crystal  space group  functional  unit cell volume (10 atoms) [Å³]  volume per atom [Å³]
Hg2 Mg2 Sr1  I4/mmm  HISS  269.5  26.95